First-principles data

Li2SiO3 [Cmc21] was studied in r²SCAN+D4, where its total magnetic moment equals 0.00 μB/formula unit.

Within PBE, SrTi2B2O7 [R32] (remark: another spin order may be lower) is found to have a total magnetic moment of 2.00 μB/formula unit.

titanium vanadium carbide (Ti2V3C5) [R-3m] was studied in r2SCAN, where its total magnetic moment equals 0.00 μB/formula unit.

Within r2SCAN, KHg2-type SrAl2 is found to have a total magnetic moment of 0.00 μB/formula unit.

NbFeIrAl [F-43m] was studied in HSE06 (remark: doubtful: the run may have ended in a false, metastable or unconverged electronic or spin state; other calculations of this phase find no net moment), where its total magnetic moment equals 2.66 μB/formula unit.

Within r²SCAN+rVV10, ZnAlAsS [R3m] is found to have a total magnetic moment of 0.00 μB/formula unit.

Within PBEsol, KAcZr2O6 [Cm] is found to have a total magnetic moment of 0.00 μB/formula unit.

Within OFR2, FeNi2Au [R-3m] (remark: another spin order may be lower) is found to have a total magnetic moment of 4.23 μB/formula unit.

Within r²SCAN+U, NaLi2Co(CO3)(PO4) [P21] is found to have a total magnetic moment of 0.00 μB/formula unit.

Within LAK, sodium lithium strontium phosphide (Na2Li2SrP2) [R-3m] is found to have a total magnetic moment of 0.00 μB/formula unit.

Co2GeP [P21/c] was studied in r2SCAN, where its total magnetic moment equals 0.00 μB/formula unit.

Within r2SCAN, manganese iron boride (Mn2FeB2) [Cmmm] is found to have a total magnetic moment of 6.69 μB/formula unit.

Within r2SCAN, lithium yttrium copper germanide (LiY2CuGe2) [P-6m2] is found to have a total magnetic moment of 0.00 μB/formula unit.

Within PBE, Sr3BiBO3 [P6_3/mmc] is found to have a total magnetic moment of 0.00 μB/formula unit.

Within PBE, MgS2O6 [R-3] is found to have a total magnetic moment of 0.00 μB/formula unit.

Tl2NpF6 [C2/c] was studied in r2SCAN (remark: the magnetic order is undecided), where its total magnetic moment equals 3.00 μB/formula unit.